First-principles data

Task: estimate the Meep, on PBEsol result for Ag2As2Ba (space group I4/mmm, No. 139) (gap: HSE06, wavelength: 193, period: 100, width: 30, height: 150).
Answer: wire-grid extinction ratio (ER) at λ = 193 nm 16.8 dB and transmission of the wire grid at 193 nm 27 %

Q: What does r²SCAN with the coupling to phonons give for La2Pt4Al3 (space group Cmce)?
A: The linear specific heat coefficient at the r2SCAN level is 15.61 mJ/(mol K²).

Q: What does r²SCAN+U give for MgO12P3SnTi (space group R3c, No. 161)?
A: The computed smallest valence-to-conduction band separation at the same k-point is 1.57 eV and the computed E_gap with SO coupling is 1.58 eV.

Q: What does r²SCAN+D3 give for amorphous Te0.61Ge0.39 (remark: a learned potential made the glass)?
A: The formation energy is 0.046 eV/atom.

Task: estimate the r²SCAN+rVV10 result for Ba4OP2 (space group Cmce, No. 64).
Answer: ρ 4.74 g cm⁻³

Task: estimate the r²SCAN result for O4PbSn (space group Cmmm, No. 65).
Answer: V/N 13.1 A^3/atom

Task: estimate the r²SCAN result for AlB8F32Ga7 (space group I-42m, No. 121).
Answer: ρ 2.71 g cm⁻³, energy relative to competing phases 135 meV per atom and cohesive energy 4.66 eV/atom

Q: What does r²SCAN give for Na3Mg(CO3)2Cl (space group Fd-3)?
A: The bulk modulus B_0 is 54 GPa.

Task: estimate the r²SCAN result for the (100) face of Ge2N8Ti5 (space group Cmmm, No. 65).
Answer: surface formation energy 1.40 J/m^2

Q: What does r²SCAN give for PtAuZn4 (space group C2/m)?
A: The platinum 5d occupation number per atom is 9.5, the DOS-weighted average of E − E_F over occupied Pt 5d states is -3.35 eV, the gold 5d occupation number per atom is 9.8, the DOS-weighted average of E − E_F over occupied Au 5d states is -5.15 eV, the zinc 3d occupation number per atom is 10 and the DOS-weighted average of E − E_F over occupied Zn 3d states is -7.36 eV.

Q: What does r²SCAN+rVV10 give for RbAuGeS3 (space group C2/m)?
A: The hole mass along the b-axis is 0.75 mₑ, the hole effective mass at 11° from the a axis is 1.3 mₑ and the valence-band hole effective mass at an angle of 11° to the reciprocal axis c* is 2.6 mₑ.

Q: What does r²SCAN+D4 give for SeTeZn2 (space group I-42d, No. 122) (remark: doubtful: it includes the strain energy of another functional's geometry)?
A: The structural energy difference relative to the P3m1 form is -22.03 meV per atom.